Calculated properties

Crystal & Symmetry & measured & Theory & Remark & Result \\
\hline
tetragonal Sc$_2$ZrIr$_9$ & No. 123 & - & r2SCAN & - & energy above the convex hull 10 meV per atom; cohesive energy 7.19 eV atom⁻¹; Fermi-level density of states 1.04 per eV per atom; Sommerfeld constant without mass enhancement 29.4 mJ/(mol K²); ρ 17.41 g/cm3; formation enthalpy with spin-orbit coupling -0.694 eV atom⁻¹ \\
rhombohedral K$_2$YbNb$_6$Cl$_{18}$ & No. 148 & - & r2SCAN & - & energy above the convex hull 0.0 meV per atom; cohesive energy 4.24 eV atom⁻¹; Fermi-level density of states 0.41 per eV per atom; Sommerfeld constant without mass enhancement 26.2 mJ/(mol K²); ρ 3.72 g/cm3 \\
β-CaCu & No. 62 & CaCu (α, Pnma): density 3.52 g/cm³ (X-ray diffraction) & r2SCAN & - & energy above the convex hull 0.0 meV per atom; cohesive energy 3.10 eV atom⁻¹; Fermi-level density of states 0.48 per eV per atom; Sommerfeld constant without mass enhancement 2.24 mJ/(mol K²); ρ 3.65 g/cm3 \\
In2SnSe4 & C2/m & - & r2SCAN+rVV10 & - & energy above the convex hull 38 meV per atom; cohesive energy 3.38 eV atom⁻¹; Fermi-level density of states 0.04 per eV per atom; Sommerfeld constant without mass enhancement 0.63 mJ/(mol K²); ρ 5.85 g/cm3; formation enthalpy with spin-orbit coupling -0.576 eV atom⁻¹ \\
Rh10BP4 & R-3m & - & r2SCAN & - & energy above the convex hull 38 meV per atom; cohesive energy 5.64 eV atom⁻¹; Fermi-level density of states 0.40 per eV per atom; Sommerfeld constant without mass enhancement 14.2 mJ/(mol K²); ρ 9.52 g/cm3 \\
Mn2Fe2NiIrAl2 & P-4m2 & - & r2SCAN & - & energy above the convex hull 95 meV per atom; cohesive energy 4.70 eV atom⁻¹; Fermi-level density of states 0.60 per eV per atom; Sommerfeld constant without mass enhancement 11.36 mJ/(mol K²); ρ 8.71 g/cm3; formation enthalpy with spin-orbit coupling -0.355 eV atom⁻¹ \\
tetragonal Pa$_2$CrCo$_3$P$_4$ & No. 115 & - & r2SCAN & - & energy above the convex hull 35 meV per atom; cohesive energy 5.32 eV atom⁻¹; Fermi-level density of states 0.37 per eV per atom; Sommerfeld constant without mass enhancement 8.8 mJ/(mol K²); ρ 9.69 g/cm3; formation enthalpy with spin-orbit coupling -0.933 eV atom⁻¹ \\
monoclinic Ni$_2$Ru & No. 12 & - & r2SCAN & - & energy above the convex hull 107 meV per atom; cohesive energy 5.09 eV atom⁻¹; Fermi-level density of states 1.10 per eV per atom; Sommerfeld constant without mass enhancement 7.80 mJ/(mol K²); ρ 10.41 g/cm3 \\
tetragonal CaIrZn$_3$ & No. 129 & - & r2SCAN & - & energy above the convex hull 39 meV per atom; cohesive energy 3.09 eV atom⁻¹; Fermi-level density of states 0.42 per eV per atom; Sommerfeld constant without mass enhancement 4.90 mJ/(mol K²); ρ 7.40 g/cm3; formation enthalpy with spin-orbit coupling -0.360 eV atom⁻¹ \\
Ag2AuSbSe4 & I-4 & - & r2SCAN+rVV10 & - & energy above the convex hull 124 meV per atom; cohesive energy 3.02 eV atom⁻¹; Fermi-level density of states 0.02 per eV per atom; Sommerfeld constant without mass enhancement 0.48 mJ/(mol K²); ρ 6.55 g/cm3; formation enthalpy with spin-orbit coupling -0.042 eV atom⁻¹ \\
rhombohedral Ba$_2$Pd$_5$Zn$_{12}$ & No. 166 & - & r2SCAN & - & energy above the convex hull 87 meV per atom; cohesive energy 2.59 eV atom⁻¹; Fermi-level density of states 0.41 per eV per atom; Sommerfeld constant without mass enhancement 18.4 mJ/(mol K²); ρ 7.80 g/cm3 \\
orthorhombic Ni$_5$VO$_4$(BO$_3$)$_2$ & No. 26 & - & r2SCAN+U & - & energy above the convex hull 24 meV per atom; Fermi-level density of states 0.16 per eV per atom; Sommerfeld constant without mass enhancement 6.8 mJ/(mol K²); ρ 5.22 g/cm3 \\
rhombohedral Y$_8$Ge$_3$Te$_5$ & No. 166 & - & r2SCAN+rVV10 & - & energy above the convex hull 0.0 meV per atom; cohesive energy 5.22 eV atom⁻¹; Fermi-level density of states 0.26 per eV per atom; Sommerfeld constant without mass enhancement 9.8 mJ/(mol K²); ρ 5.85 g/cm3; formation enthalpy with spin-orbit coupling -1.497 eV atom⁻¹ \\
orthorhombic Sc$_5$Pt$_4$Ge$_6$ & No. 71 & - & r2SCAN & - & energy above the convex hull 36 meV per atom; cohesive energy 5.41 eV atom⁻¹; Fermi-level density of states 0.27 per eV per atom; Sommerfeld constant without mass enhancement 9.4 mJ/(mol K²); ρ 9.11 g/cm3; formation enthalpy with spin-orbit coupling -0.990 eV atom⁻¹ \\
tetragonal HgZnSn$_2$Sb$_4$ & No. 82 & - & r2SCAN+rVV10 & - & energy above the convex hull 26 meV per atom; cohesive energy 2.59 eV atom⁻¹; Fermi-level density of states 0.003 per eV per atom; Sommerfeld constant without mass enhancement 0.048 mJ/(mol K²); ρ 6.30 g/cm3; formation enthalpy with spin-orbit coupling -0.030 eV atom⁻¹ \\
rhombohedral Mg$_2$Pd$_4$SnSb & No. 166 & - & r2SCAN & - & energy above the convex hull 25 meV per atom; cohesive energy 3.83 eV atom⁻¹; Fermi-level density of states 0.34 per eV per atom; Sommerfeld constant without mass enhancement 6.32 mJ/(mol K²); ρ 8.79 g/cm3; formation enthalpy with spin-orbit coupling -0.619 eV atom⁻¹ \\
cubic NiPdAuZn & No. 216 & - & r2SCAN & - & energy above the convex hull 116 meV per atom; cohesive energy 3.60 eV atom⁻¹; Fermi-level density of states 0.51 per eV per atom; Sommerfeld constant without mass enhancement 4.80 mJ/(mol K²); ρ 12.72 g/cm3; formation enthalpy with spin-orbit coupling -0.199 eV atom⁻¹ \\
HfMnPt6 & P4/mmm & - & r2SCAN & - & energy above the convex hull 0.0 meV per atom; cohesive energy 6.30 eV atom⁻¹; Fermi-level density of states 0.68 per eV per atom; Sommerfeld constant without mass enhancement 12.72 mJ/(mol K²); ρ 18.75 g/cm3; formation enthalpy with spin-orbit coupling -0.818 eV atom⁻¹ \\
orthorhombic Ba$_6$RhAu$_2$ & No. 58 & - & r2SCAN & - & energy above the convex hull 0.0 meV per atom; cohesive energy 3.20 eV atom⁻¹; Fermi-level density of states 0.56 per eV per atom; Sommerfeld constant without mass enhancement 11.97 mJ/(mol K²); ρ 5.21 g/cm3; formation enthalpy with spin-orbit coupling -0.472 eV atom⁻¹ \\
tetragonal YZrGa & No. 129 & - & r2SCAN & - & energy above the convex hull 24 meV per atom; cohesive energy 4.73 eV atom⁻¹; Fermi-level density of states 0.75 per eV per atom; Sommerfeld constant without mass enhancement 5.31 mJ/(mol K²); ρ 5.81 g/cm3 \\
orthorhombic Mg$_8$Ir$_2$Pd & No. 71 & - & r2SCAN & - & energy above the convex hull 43 meV per atom; cohesive energy 3.27 eV atom⁻¹; Fermi-level density of states 0.40 per eV per atom; Sommerfeld constant without mass enhancement 10.2 mJ/(mol K²); ρ 5.81 g/cm3; formation enthalpy with spin-orbit coupling -0.343 eV atom⁻¹ \\
tetragonal Zr$_3$FePd$_{12}$ & No. 123 & - & r2SCAN & - & energy above the convex hull 0.0 meV per atom; cohesive energy 5.11 eV atom⁻¹; Fermi-level density of states 0.11 per eV per atom; Sommerfeld constant without mass enhancement 4.2 mJ/(mol K²); ρ 10.68 g/cm3 \\
TaNbPdPt & P4mm & - & r2SCAN & - & energy above the convex hull 58 meV per atom; cohesive energy 6.54 eV atom⁻¹; Fermi-level density of states 0.55 per eV per atom; Sommerfeld constant without mass enhancement 5.16 mJ/(mol K²); ρ 14.37 g/cm3; formation enthalpy with spin-orbit coupling -0.491 eV atom⁻¹ \\
tetragonal Na$_5$Co$_2$S$_5$ & No. 107 & - & r2SCAN & - & energy above the convex hull 46 meV per atom; cohesive energy 3.43 eV atom⁻¹; Fermi-level density of states 0.19 per eV per atom; Sommerfeld constant without mass enhancement 5.4 mJ/(mol K²); ρ 2.63 g/cm3 \\
cubic PtZnIn & No. 216 & - & r2SCAN & - & energy above the convex hull 74 meV per atom; cohesive energy 3.67 eV atom⁻¹; Fermi-level density of states 0.38 per eV per atom; Sommerfeld constant without mass enhancement 2.70 mJ/(mol K²); ρ 10.59 g/cm3; formation enthalpy with spin-orbit coupling -0.463 eV atom⁻¹ \\
Ho5Pt3 & P63/mcm & - & r2SCAN & 4f levels left out & energy above the convex hull 34 meV per atom; Fermi-level density of states 0.83 per eV per atom; Sommerfeld constant without mass enhancement 15.60 mJ/(mol K²); ρ 12.69 g/cm3; formation enthalpy with spin-orbit coupling -1.116 eV atom⁻¹ \\
tetragonal SrMgTiPt$_2$ & No. 119 & - & r2SCAN & - & energy above the convex hull 63 meV per atom; cohesive energy 4.73 eV atom⁻¹; Fermi-level density of states 0.78 per eV per atom; Sommerfeld constant without mass enhancement 9.20 mJ/(mol K²); ρ 8.64 g/cm3; formation enthalpy with spin-orbit coupling -0.804 eV atom⁻¹ \\
Sr2Rh3As2 & C2/m & - & r2SCAN & - & energy above the convex hull 123 meV per atom; cohesive energy 4.40 eV atom⁻¹; Fermi-level density of states 0.47 per eV per atom; Sommerfeld constant without mass enhancement 7.77 mJ/(mol K²); ρ 7.22 g/cm3 \\
TiAg4 & I4/m & - & r2SCAN & - & energy above the convex hull 72 meV per atom; cohesive energy 3.18 eV atom⁻¹; Fermi-level density of states 0.30 per eV per atom; Sommerfeld constant without mass enhancement 3.55 mJ/(mol K²); ρ 9.36 g/cm3 \\
tetragonal LaNi$_2$SnAs & No. 129 & - & r2SCAN & - & energy above the convex hull 125 meV per atom; cohesive energy 4.59 eV atom⁻¹; Fermi-level density of states 0.69 per eV per atom; Sommerfeld constant without mass enhancement 8.15 mJ/(mol K²); ρ 7.91 g/cm3; formation enthalpy with spin-orbit coupling -0.718 eV atom⁻¹ \\
MgHfPt2 & P4/mmm & - & r2SCAN & - & energy above the convex hull 43 meV per atom; cohesive energy 5.88 eV atom⁻¹; Fermi-level density of states 0.45 per eV per atom; Sommerfeld constant without mass enhancement 4.20 mJ/(mol K²); ρ 14.22 g/cm3; formation enthalpy with spin-orbit coupling -0.998 eV atom⁻¹ \\
BaSc2As2 & I4/mmm & - & r2SCAN+rVV10 & - & energy above the convex hull 70 meV per atom; cohesive energy 4.63 eV atom⁻¹; Fermi-level density of states 0.38 per eV per atom; Sommerfeld constant without mass enhancement 4.45 mJ/(mol K²); ρ 4.69 g/cm3 \\